Computed values

We ran r2SCAN+rVV10 on Mg₂CdSe₃ (space group #9) and found that its C46 is -7.1 GPa.
When GeSiC (space group #44) (under uniaxial strain of -1.5% in the [100] direction) is calculated with PBEsol (remark: without LO-TO splitting), the highest optical phonon frequency at Γ is 681 1/cm.
We ran r2SCAN on SrS3O10 (space group P21/c) and found that its distance to the convex hull is 0.0 meV atom⁻¹, its cohesive energy E_c is 4.52 eV atom⁻¹ and its density is 2.68 g/cm³.
When Sn2S2SeTe (space group P3m1) (+1% uniaxial strain along [1-100], other dimensions held) is calculated with rVV10 (remark: without LO-TO splitting), the highest optical phonon frequency at Γ is 279 1/cm.